Calculated properties

According to PW91, hcp Fe (remark: doubtful) has a unit cell volume of 20.61 Å³, a number of atoms in the cell of 2 and a volume per atom of 10.30 Å³.
At the DFT (PBEsol) level, MgAlAsSe in #160 shows a conventional cell volume (hexagonal axes) of 292.7 Å³ and a number of formula units Z of 3.
At the r2SCAN0 level, PdH in Fm-3m shows a unit-cell volume (8 atoms) of 67.76 Å³.
According to r2SCAN meta-GGA, the hafnium nitride Hf3N4 in #166 has a conventional cell volume (hexagonal axes, Z = 3) of 252.0 Å³.
According to sX-LDA, the tin magnesium selenide SnMgSe2 in #186 has a unit cell volume (Z = 2) of 215.7 Å³ and a volume per atom of 26.96 Å³.
According to Stillinger-Weber (force field), wurtzite CdTe in #186 has a volume of the conventional unit cell of 135.9 Å³ and a number of atoms in the cell of 4.
At the r2SCAN+U level, the calcium manganese tin oxide CaMn3Sn4O12 in #204 shows a unit cell volume (40 atoms) of 476.0 Å³ and a volume per atom of 11.90 Å³.
According to r2SCAN+rVV10, C10H12N8O4 in C2/c has a unit cell volume (Z = 4) of 1276 Å³.
At the r2SCAN+D3(BJ) level, AgN2Te in P-1 shows a conventional cell volume (Z = 2) of 208.5 Å³.
According to r2SCAN meta-GGA, Sr2CP2BrI in #8 has a unit cell volume of 448.4 Å³ and a number of atoms in the cell of 14.
According to DFT (PBE), intermetallic Ru2PtNiAl4 in #166 has a volume of the conventional unit cell (hexagonal axes) of 320.9 Å³, a number of atoms in the cell of 24 and a volume per atom of 13.37 Å³.
According to r2SCAN+rVV10, the copper nickel titanium selenide Cu4NiTiSe4 in #82 has a cell volume of 351.8 Å³, a number of atoms in the cell of 20 and a volume per atom of 17.59 Å³.
At the r2SCAN meta-GGA level, intermetallic Zn4Ga6Al5In in #12 shows a unit cell volume of 536.1 Å³ and a number of formula units Z of 2.
According to r2SCAN meta-GGA, D022 VAl3 has a unit cell volume of 115.5 Å³, a number of formula units Z of 2 and a volume per atom of 14.44 Å³.
According to r2SCAN meta-GGA, MgPt3Ga3 in R-3 has a unit cell volume (hexagonal axes, Z = 6) of 683.8 Å³.
At the DFT (PBEsol) level, HfTiN2 in P-6m2 shows a volume of the conventional unit cell of 42.61 Å³ and a number of formula units Z of 1.
At the r2SCAN+rVV10 level, the sodium chromium bromide NaCrBr3 in #62 shows a volume of the unit cell (Z = 4) of 500.2 Å³.
According to r2SCAN meta-GGA, La2YSc in Pmmm has a volume of the conventional unit cell (Z = 1) of 131.5 Å³.
At the SevenNet-0 (machine-learned potential) level, intermetallic MgLi2 in #227 shows a cell volume V (Z = 8) of 473.2 Å³.
According to PBE+U, Eu2Co15Ga2 in R-3m has a unit cell volume (hexagonal axes, 57 atoms) of 762.1 Å³.
At the r2SCAN-L level, intermetallic PdAu2In in #123 shows a volume of the unit cell of 71.73 Å³, a number of formula units Z of 1 and a volume per atom of 17.93 Å³.
According to DFT (PBEsol), intermetallic MnCo2 in #63 has a unit-cell volume (12 atoms) of 119.3 Å³.
According to PET-MAD-S 1.6+D3(BJ) (machine-learned potential), Sb4Se4TeS in #12 has a volume of the unit cell of 550.2 Å³ and a number of formula units Z of 2.
According to SevenNet-0 (machine-learned potential), intermetallic Ni2In3 in #164 has a unit-cell volume of 90.58 Å³ and a number of atoms in the cell of 5.